DFT results

Formula, Space group, Case, Functional, Density of states within about 0.4 eV of the Fermi energy [states/eV per atom]
InSb, Pmna, -, v2-sregTM, 0.523
AgAs₂F₁₂, P1̄, -, DFT (LDA), 0.224
La₆Rh₂CoAu, R3, "substitutional Pd on the Rh site (PdRh) (next to 1 Au and 6 La), 1 in every 8 substituted", DFT-HSE06, 0.700
ordered W₀.₈₇₅Mo₀.₁₂₅N, P2, -, SOGGA, 0.509